DFT results

According to PBE+U, KMn₂As₂O₈ (R3̄) has a unit cell volume (hexagonal axes) of 614.2 Å³ and a number of atoms in the cell of 39.

At the r2SCAN level, Hf₃Ge₂ (P4/mbm) shows a unit cell volume of 187.5 Å³, a number of formula units Z of 2 and a volume per atom of 18.75 Å³.

At the SCAN level, Cr₂SiO₄ (chromous orthosilicate) (Fddd) shows a unit cell volume (Z = 8) of 607.6 Å³ and a volume per atom of 10.85 Å³.

According to r2SCANh, Pb₁₆Zr₄Ti₁₂O₄₇Se (I4mm) has a unit cell volume (160 atoms) of 2234 Å³ and a volume per atom of 13.96 Å³.